First-principles data

Calculations on C21H40N8O11 in No. 1 with r2SCAN+rVV10 yield a cell volume of 664.8 Å³ and a number of atoms in the cell of 80.

Calculations on AuLaPb in No. 186 with optPBE-vdW yield a cell volume of 168.3 Å³, a number of formula units Z of 2 and a volume per atom of 28.05 Å³.

Calculations on CdO2Sn in No. 129 with PBE yield a cell volume of 168.3 Å³ and a number of atoms in the cell of 8.

With PBEsol, we obtain for Al8Pt7Ru in No. 221 a cell volume (16 atoms) of 226.1 Å³.

With r2SCAN, we obtain for AuKMoS4 in No. 82 a cell volume (Z = 2) of 365.7 Å³ and a volume per atom of 26.12 Å³.

With PBEsol, we obtain for Fe2NiPtGe8 in Immm a cell volume of 419.9 Å³ and a number of atoms in the cell of 24.

Calculations on CoScZr in No. 8 with r2SCAN yield a cell volume (12 atoms) of 229.9 Å³.

With SevenNet-l3i5 (machine-learned potential), we obtain for CrTa4W in No. 123 a cell volume (Z = 1) of 100.4 Å³.

Calculations on Al5As4B2Bi3 in No. 160 with r2SCAN yield a cell volume (hexagonal axes) of 999.5 Å³ and a number of formula units Z of 3.

Calculations on NbOs3 in No. 221 with r2SCAN yield a cell volume of 59.61 Å³ and a number of atoms in the cell of 4.

Calculations on N2SiZn in No. 156 with PBE yield a cell volume of 43.10 Å³ and a number of formula units Z of 1.

With SevenNet-l3i5+D3(BJ) (machine-learned potential), we obtain for C2H2Cl4 in No. 14 a cell volume (64 atoms) of 1139 Å³.

With r2SCAN, we obtain for GeO4Sn in No. 166 a cell volume (hexagonal axes) of 883.9 Å³ and a number of formula units Z of 6.

Calculations on Ga8SbAs7 in F-43m with HSE06 yield a cell volume (64 atoms) of 1515 Å³.

Calculations on Al2GaIn2P5 in No. 119 with PET-OMAD-S (machine-learned potential) yield a cell volume of 445.0 Å³ and a number of atoms in the cell of 20.

Calculations on Si5Sn in No. 44 with PBEsol yield a cell volume (12 atoms) of 264.4 Å³ and a volume per atom of 22.03 Å³.

With r2SCAN+rVV10, we obtain for K2AcNpTe4 in P2/m a cell volume (8 atoms) of 310.6 Å³ and a volume per atom of 38.83 Å³.

Calculations on CdSeTe4Zn4 in No. 44 with r2SCAN+rVV10 yield a cell volume of 562.0 Å³ and a number of formula units Z of 2.

Calculations on BeCoZr in No. 194 with r2SCAN+rVV10 yield a cell volume (Z = 2) of 81.60 Å³ and a volume per atom of 13.60 Å³.

With MACE-MPA-0 (machine-learned potential), we obtain for Cr2Pd3Pt3 in No. 69 a cell volume (Z = 4) of 482.4 Å³.

Calculations on S2Se2SnW in No. 156 with PBE+D3(BJ) yield a cell volume (Z = 1) of 124.7 Å³.

With PBE, we obtain for CdHgSeTe in No. 160 a cell volume (hexagonal axes, 12 atoms) of 322.3 Å³ and a volume per atom of 26.86 Å³.

With PBE, we obtain for CuO2 in No. 63 a cell volume (12 atoms) of 115.9 Å³.

Calculations on MgO3Si ilmenite with MACE-MPA-0 (machine-learned potential) yield a cell volume (hexagonal axes, Z = 6) of 271.3 Å³.

With r2SCAN, we obtain for CoPtTi in No. 63 a cell volume (12 atoms) of 165.0 Å³.

With PBE+U, we obtain for Eu2OsTb in No. 62 a cell volume of 495.2 Å³ and a number of formula units Z of 4.

With r2SCAN+rVV10, we obtain for SbS2 in C2/m a cell volume (12 atoms) of 279.4 Å³ and a volume per atom of 23.28 Å³.

With r2SCAN, we obtain for FePdTe2 in No. 164 a cell volume (4 atoms) of 86.14 Å³.

With rev-vdW-DF2, we obtain for ordered InP0.5As0.5 in No. 115 a cell volume of 111.7 Å³, a number of atoms in the cell of 4 and a volume per atom of 27.94 Å³.

With r2SCAN+rVV10, we obtain for CsCu2NbTe4 in Pma2 a cell volume (16 atoms) of 566.4 Å³.

With r2SCAN, we obtain for Li5Zn6Sc3S13 in P3m1 a cell volume of 494.9 Å³, a number of formula units Z of 1 and a volume per atom of 18.33 Å³.

With r2SCAN, we obtain for Bi2Hg5Si4F36 in P-3 a cell volume (Z = 1) of 625.1 Å³.